Simulation summary

We ran r²SCAN on tetragonal intermetallic NbAgZn₆ in P4/mmm and found that its maximum ρλ over the transport axes is 17.8 ×10⁻¹⁶ Ω m².
We ran r²SCAN on orthorhombic intermetallic MgZr₅Rh₆ in Immm and found that its maximum ρλ over the transport axes is 18.0 ×10⁻¹⁶ Ω m².
We ran r²SCAN on tetragonal intermetallic Ca₅Au₂Bi in I4/mcm and found that its maximum ρλ over the transport axes is 40.4 ×10⁻¹⁶ Ω m² and its transport spin polarisation is 16 %.
When orthorhombic intermetallic Ti₂V in Cmmm is calculated with r²SCAN, the maximum ρλ over the transport axes is 15.5 ×10⁻¹⁶ Ω m².
We ran r²SCAN on Ca3PtN in Pnma and found that its maximum ρλ over the transport axes is 25.9 ×10⁻¹⁶ Ω m².
When tetragonal intermetallic La₂Ni₂Pd in P4/mbm is calculated with r²SCAN, the maximum ρλ over the transport axes is 19.5 ×10⁻¹⁶ Ω m².
When Bi2AmO4Br in P4/mmm is calculated with r²SCAN, the maximum ρλ over the transport axes is 954 ×10⁻¹⁶ Ω m².
When orthorhombic intermetallic CoNi₂Zn in Cmmm is calculated with r²SCAN, the maximum ρλ over the transport axes is 10.6 ×10⁻¹⁶ Ω m² and the transport spin polarisation is 43 %.